DFT-PBE predicts that CsNaS (space group P4/nmm, #129) has a unit cell volume (Z = 2) of 186.6 Å³.